Simulation summary

PmInTe2 in R-3m was studied in DFT-r2SCAN (remark: 4f moments left out), where its total spin moment equals 0.00 μB per formula unit.
Within r2SCAN+U, MnFeO3 in C2/m is found to have a total spin moment of 0.00 μB per formula unit.
Fe2Pt3Ni2 in I4mm was studied in DFT-HSE06 (remark: another spin order may be lower), where its total spin moment equals 9.26 μB per formula unit.
ScHf4NbSi4 in P4/m was studied in DFT-r2SCAN, where its total spin moment equals 0.73 μB per formula unit.
Within PBE+U, MgTlVO4 in Pnma is found to have a total spin moment of 0.00 μB per formula unit.
Within r2SCANh, MnZn5Sn5SiSb3As9 in P1 is found to have a total spin moment of 0.00 μB per formula unit.
Within DFT-PBE, HgAsO3 in P-31m is found to have a total spin moment of 0.00 μB per formula unit.
Within DFT-r2SCAN, Lu6Zn23 in Fm-3m is found to have a total spin moment of 0.00 μB per formula unit.
Within r2SCAN+rVV10, Tb8Cu3Te16 in P1 (remark: 4f moments left out) is found to have a total spin moment of 0.00 μB per formula unit.
Within BEEF-vdW, Ti6IrCo in I4/mmm (remark: another spin order may be lower) is found to have a total spin moment of 0.86 μB per formula unit.
Within r2SCAN+U, CoSiO3 in R-3 is found to have a total spin moment of 0.00 μB per formula unit.
Within r2SCAN+rVV10, K3Y3NpSe8 in R-3m is found to have a total spin moment of 0.00 μB per formula unit.
Within DFT-PBEsol, TiAuCu2 in P4/mmm is found to have a total spin moment of 0.48 μB per formula unit.
Within DFT-r2SCAN, HfGaAl in Imma is found to have a total spin moment of 0.00 μB per formula unit.
Within DFT-r2SCAN, Y2MnC4 in Ibam is found to have a total spin moment of 0.00 μB per formula unit.
Within DFT-r2SCAN, SrCu2S2 in I4/mmm is found to have a total spin moment of 0.00 μB per formula unit.